First-principles data

According to r2SCAN, BaPdAsO6 (P312) has an atomic volume of 14.4 Å3/atom.

According to r2SCAN, rhombohedral La4Cd3In (R-3m, rhombohedral) has an atomic volume of 30.6 Å3/atom.

According to r2SCAN+rVV10, monoclinic Rb3Pm2ErS6 (C2/m, monoclinic) has an atomic volume of 27.8 Å3/atom.

According to PBEsol, monoclinic Hg2Zn8S2Te5Se3 (C2, monoclinic) has an atomic volume of 25.6 Å3/atom.

At the r2SCAN+D3(BJ) level, ZrSn2S4Se2 (P3m1) shows an atomic volume of 23.9 Å3/atom.

At the r2SCAN level, Pd4B (I41/amd) shows an atomic volume of 13.7 Å3/atom.

At the r2SCAN+rVV10 level, rhombohedral Sb2S2Se (R-3m, rhombohedral) (-1.5% biaxial strain in the (0001) plane) shows an atomic volume of 24.9 Å3/atom.

According to r2SCAN+rVV10, orthorhombic TiSb2O7 (P2_12_12, orthorhombic) (no spin) has an atomic volume of 11.1 Å3/atom.